When S substituting for Se (SSe) in Ga$_2$TeSe$_4$ (space group I4/m) (in the growth regime where the defect forms most readily) is calculated with r²SCAN+rVV10 with HSE06 band edges, the formation energy with Fermi level in mid gap is 0.11 eV.

When a Mg antisite on the Ca site (MgCa) in Ca$_3$MgO$_4$ (space group Cmmm) (defect at 4f (0.25, 0.25, 0.5), synthesis conditions under which it forms most readily) is calculated with r²SCAN with HSE06 band edges, the formation energy with Fermi level in mid gap is 0.16 eV.

When As on Ga's site in Ga8SbAs7 (space group F-43m) (site 16e at 0.13 0.13 0.13, in the growth that favours it most) is calculated with r²SCAN with HSE06 band edges (remark: further charges may be stable), the formation energy with Fermi level in mid gap is 1.95 eV.

When Mg vacancy in MgBe2S3 (space group Cc) (in the growth that favours it most) is calculated with r²SCAN with HSE06 band edges (remark: further charges may be stable), the formation energy with Fermi level in mid gap is 1.24 eV.

We ran r²SCAN with HSE06 band edges on Nd substituting for Ca (NdCa) in Sr$_2$CaBN$_3$ (space group P4/mmm) (in the growth regime where the defect forms most readily) and found that its formation energy with Fermi level in mid gap is -0.08 eV.

When Li substituting for Ca (LiCa) in monocalcium aluminate-II (site 4e, (x, y, z) = (0.47, 0.24, 0.15), μ limit with the lowest defect E$_{form}$) is calculated with r²SCAN with HSE06 band edges, the formation energy with Fermi level in mid gap is 1.01 eV.

When an O antisite on the F site (OF) in Ba$_2$WO$_3$F$_4$ (space group Cc) (4a site (0.19, 0.08, 0.89), most favorable growth conditions for the defect) is calculated with r²SCAN with HSE06 band edges, the formation energy with Fermi level in mid gap is 1.42 eV.

We ran r²SCAN with HSE06 band edges on F substituting for O (FO) in Mg$_3$HgO$_4$ (space group Cmmm) (4h site at (0.22, 0, 0.5), in equilibrium with the host's decomposition products) and found that its formation energy with Fermi level in mid gap is 0.40 eV.